DFT results

crystal  symmetry  system  theory  remark  formation energy [eV per atom]  expt.
AlKTe2  I-42d  -  DFT-HSE06  -  -0.91  -
mercurous tungstate (Hg2WO4)  C2/c  -  r²SCAN+U  -  -1.45  Hg2WO4 (phase not stated): formation enthalpy -958 kJ/mol (298 K)
RuWGe2  Fm-3m  -  DFT-r2SCAN  -  0.27  -
α-cesium tetraiodocadmate  -  -  r²SCAN+rVV10  -  -1.35  -
FeMn2F6  P42/mnm  -  PBE+U  -  -2.89  -
AlSb  R-3m  -  PBE+D3(BJ)  -  0.19  AlSb (F-43m): formation enthalpy -50.2 kJ/mol
pilsenite (Bi4Te3)  R-3m  -  r²SCAN+D4  -  -0.20  -
MnCuCs2S4  Fddd  -  DFT-PBE  -  -0.83  -
CsOH·4H2O  P1  -  r²SCAN+rVV10  -  -1.16  -
In2ZnPd3  P-3m1  -  DFT-r2SCAN  -  -0.55  -
AlPdSc  P-62m  -  DFT-r2SCAN  -  -0.88  -
Ga2Sr3Se6  C2/c  -  r²SCAN+rVV10  -  -1.59  -
NbTaC2  P-6m2  -  DFT-r2SCAN  -  -0.58  -
Fe2ZrSi2  I4/mmm  -  DFT-r2SCAN  -  -0.56  -
RhPdO2  P63/mmc  -  DFT-r2SCAN  -  -0.73  -
RbHg(CO3)F  P-6m2  -  DFT-r2SCAN  -  -1.56  -
V5Se4  I4/m  no spin  DFT-r2SCAN  -  -0.73  -
Na4In2H  Cmmm  -  DFT-r2SCAN  -  -0.19  -
ZnHg2Cd5Se8  Cm  -  optB88-vdW  doubtful: it includes the strain energy of another functional's geometry  -0.52  -
SnBrCl  Amm2  -  optB86b-vdW  -  -1.00  -
ZrSe3  P21/m  -  r²SCAN+D4  -  -1.24  -
manganese selenide (MnSe)  P-3m1  -  r²SCAN+rVV10  -  -0.86  MnSe (cubic, Fm-3m): formation enthalpy -149 kJ/mol (298 K)
Al2PAs  R3m  -  PBE+D4  -  -0.51  -
L12 Ru3Nb  -  -  DFT-r2SCAN  -  -0.15  -
Co2Al3V5O20  Cmcm  -  r²SCANh  -  -2.52  -
Pt4Se3Cl2  C2/c  -  r²SCAN+rVV10  -  -0.44  -
Pt2KTe2  P63/mmc  -  DFT-r2SCAN  -  -0.58  -
TcZr4B2As  Amm2  -  DFT-r2SCAN  -  -0.73  -
Np2YCeO6  Pm  -  DFT-r2SCAN  -  -3.54  -
CaSr2NSb  P4/mmm  -  DFT-PBEsol  -  -1.04  -
Ni3O5  C2/c  -  DFT-PBE  -  -0.71  -
Be2ZrC2  P-3m1  -  r²SCAN+rVV10  -  -0.52  -